Simulation summary

Co$_{3}$InSn$_{5}$ (space group C2/m) / r2SCAN / enthalpy of formation: 0.1 eV per atom